Calculated properties

crystal	space group	method	result
AsClF2	Ama2	r2SCAN+rVV10	unit cell volume 314.7 Å³; number of formula units Z 4
Na2InCl5	#63	r2SCAN+rVV10	unit cell volume (Z = 4) 887.4 Å³
Hf4ZnIn10Al	#99	r2SCAN+rVV10	unit cell volume (16 atoms) 332.3 Å³
MoGeSi	#8	MACE-MPA-0 (machine-learned potential)	unit cell volume 261.1 Å³; number of formula units Z 6
Ta2Mo	#139	EAM (force field)	unit cell volume (Z = 2) 102.8 Å³
L12 TiPd3	-	SCAN	unit cell volume (Z = 1) 58.38 Å³
cubic inverse perovskite Ba3SnN	-	r2SCAN+rVV10	unit cell volume 166.4 Å³; number of formula units Z 1
B2 YZn	Pm-3m	r²SCAN	unit cell volume 45.36 Å³; number of atoms in the cell 2